Computed values

Within vdW-DF2, ZnAl2GeN4 in I-42m is found to have a cell volume of 189.5 Å³, a number of formula units Z of 2 and a volume per atom of 11.84 Å³.
Within PET-OMAD-S (machine-learned potential), Hf3Si2 in P63/mmc is found to have a cell volume of 207.8 Å³ and a number of formula units Z of 2.
2H-MoTe2 in P63/mmc was studied in rev-vdW-DF2, where its cell volume (Z = 2) equals 152.2 Å³.
Within MACE-MPA-0 (machine-learned potential), Bi₂Ca in No. 63 is found to have a cell volume of 383.4 Å³ and a number of atoms in the cell of 12.
Within r²SCAN, Ti₃AlMn₂O₈ in No. 166 is found to have a cell volume (hexagonal axes) of 454.9 Å³ and a number of atoms in the cell of 42.
PdNiNb in No. 107 was studied in PET-OMat-S (machine-learned potential), where its cell volume equals 88.88 Å³ and its number of formula units Z equals 2.
ZnAu₂Pd in No. 99 was studied in PET-OMat-S (machine-learned potential), where its cell volume (Z = 1) equals 65.12 Å³ and its volume per atom equals 16.28 Å³.
Within TPSS, V₃WNb₂C₃ in No. 146 is found to have a cell volume (hexagonal axes) of 330.0 Å³ and a number of formula units Z of 3.
Within r²SCAN, Ir3In2S2 in R-3m is found to have a cell volume (hexagonal axes) of 378.8 Å³ and a number of formula units Z of 3.
Cu₂LiSbS₄ in No. 82 was studied in PBEsol, where its cell volume equals 312.3 Å³ and its number of formula units Z equals 2.
Within PBEsol, Pt₂FeMn₃ in No. 123 is found to have a cell volume (6 atoms) of 77.88 Å³.
PdLaGe₂Si in No. 107 was studied in PBEsol, where its cell volume equals 190.9 Å³ and its number of atoms in the cell equals 10.
Within PET-OMAD-S (machine-learned potential), RbOH in No. 11 is found to have a cell volume (Z = 2) of 98.98 Å³.
Within r²SCAN, Al₃PdIrNiZr₃ in No. 174 is found to have a cell volume (9 atoms) of 152.7 Å³.
Within MACE-MPA-0 (machine-learned potential), BaSr2CdSb2O in I4mm is found to have a cell volume of 430.5 Å³ and a number of atoms in the cell of 14.
C-type Lu₂O₃ was studied in SevenNet-l3i5 (machine-learned potential), where its cell volume equals 1113 Å³, its number of formula units Z equals 16 and its volume per atom equals 13.92 Å³.